Ni5Pd2Pt2 (space group C2/m, #12) by EAM (force field) -> cell volume V (Z = 2) 225.3 Å³, volume per atom 12.52 Å³
Al4Ni2Sc3 (space group Cmcm, #63) by DFT (r2SCAN) -> unit cell volume (72 atoms) 1161 Å³, volume per atom 16.12 Å³
RhPa2Sb4 (space group P-4m2, #115) by r2SCAN+rVV10 -> unit cell volume 173.7 Å³, number of formula units Z 1
Sb2Se2Te (space group R-3m) by r2SCAN+rVV10 -> unit-cell volume (hexagonal axes) 433.9 Å³, number of formula units Z 3
PtRhGe (space group F-43m, #216) by optB86b-vdW -> volume of the unit cell (12 atoms) 191.8 Å³
YGaAlN3 (space group P21) by SevenNet-l3i5 (machine-learned potential) -> volume of the conventional unit cell 157.9 Å³, number of atoms in the cell 12, volume per atom 13.16 Å³
ordered In0.2Ga0.8P (space group R3m, #160) by DFT (PBE) -> conventional cell volume (hexagonal axes) 658.5 Å³, number of atoms in the cell 30
Mn (space group Im-3m) by revPBE (remark: not the ground state) -> unit-cell volume (2 atoms) 22.41 Å³, volume per atom 11.20 Å³
BiMn4Sb3 (space group Pmm2, #25) by DFT (r2SCAN) -> cell volume (8 atoms) 178.4 Å³, volume per atom 22.30 Å³
NiCo2Si6 (space group P-3m1, #164) by DFT (PBE) -> volume of the conventional unit cell (Z = 1) 117.1 Å³
ordered Hf0.2Zr0.8 (space group Immm, #71) by TM -> unit cell volume 225.7 Å³, number of atoms in the cell 10
Al2Pd (space group Fm-3m, #225) by DFT (PBEsol) -> unit cell volume (Z = 4) 204.2 Å³
VO2 (space group P42nm) by PBEsol+U (remark: not the ground state; doubtful: the cell isn't fully relaxed) -> volume of the unit cell (Z = 2) 59.84 Å³, volume per atom 9.974 Å³
ZnCo6 (space group R-3, #148) by DFT (r2SCAN) -> unit cell volume (hexagonal axes) 233.7 Å³, number of atoms in the cell 21
PbZrO4 (space group I41md, #109) by DFT (r2SCAN) -> cell volume 324.3 Å³, number of formula units Z 4, volume per atom 13.51 Å³
ZnSnO3 (space group C2/m) by DFT (PBEsol) -> volume of the unit cell (20 atoms) 245.3 Å³
HgAsO3 (space group P-31m, #162) by r2SCAN+rVV10 -> unit cell volume 155.5 Å³, number of atoms in the cell 10
PrAs (praseodymium monoarsenide) (space group Fm-3m, #225) by DFT (PBEsol) -> unit cell volume (Z = 4) 216.6 Å³, volume per atom 27.07 Å³
Cd5MgAs4 (space group Pbca, #61) by r2SCAN+rVV10 -> volume of the conventional unit cell 2007 Å³, number of formula units Z 8
zinc-blende ZnO by rigid-ion Morse (force field) -> volume of the conventional unit cell (Z = 4) 93.24 Å³
Cs6OTeS (space group P3m1, #156) by optPBE-vdW -> unit cell volume (9 atoms) 366.4 Å³
Na2AuBi (space group Cmme) by r2SCAN+rVV10 -> volume of the conventional unit cell 433.0 Å³, number of formula units Z 4
Ti3N2O3 (space group Cm) by PET-OMAD-S (machine-learned potential) -> unit-cell volume 359.5 Å³, number of atoms in the cell 32
Ti2WHfC4 (space group R3m, #160) by DFT (r2SCAN) -> cell volume (hexagonal axes, 24 atoms) 257.7 Å³